DFT results

formula  symmetry  theory  remark  total spin moment [μB/formula unit]
hexagonal HfRuP  -  PBE  -  0.00
Ag3CdIn  P2_1/m  r2SCAN  -  0.00
Pa3In4  P4/mbm  r2SCAN  the magnetic order is undecided  1.96
HfVO4  P2/c  HSE06  the magnetic order is undecided  0.00